DFT results

| compound | space group | theory | result |
|---|---|---|---|
| Li2CoTiO4 | P2/m | r2SCAN+U | unit-cell volume (Z = 1) 72.96 Å³ |
| CoGa$_{3}$ | P4$_{2}$/mnm | SevenNet-l3i5 (machine-learned potential) | unit-cell volume 256.0 Å³; number of atoms in the cell 16 |
| Bi$_{2}$Se$_{3}$ | C2/m | PET-OMat-S+D3(BJ) (machine-learned potential) | unit-cell volume (10 atoms) 283.5 Å³; volume per atom 28.35 Å³ |
| FeF3 | R32 | r2SCAN+U | unit-cell volume (hexagonal axes, 48 atoms) 576.5 Å³ |